{"compound": "monoclinic hafnium platinum selenide (HfPtSe4)", "space_group": "No. 12", "method": "vdW-DF-C09", "unit cell volume (Z = 2) [Å³]": 270.7}
{"compound": "KBiSnS3", "space_group": "P21/m", "method": "r2SCAN+rVV10", "unit cell volume [Å³]": 335.6, "number of formula units Z": 2}
{"compound": "orthorhombic GaSbNAs", "space_group": "No. 31", "method": "OFR2", "unit cell volume [Å³]": 155.9, "number of atoms in the cell": 8}
{"compound": "tetragonal copper antimonide (Cu8Sb)", "space_group": "No. 139", "method": "DFT-r2SCAN", "unit cell volume [Å³]": 228.4, "number of atoms in the cell": 18}